PtPd$_3$Fe$_4$ (Pmma) / r2SCAN / DOS at E$_F$ with SOC 0.68 per eV per atom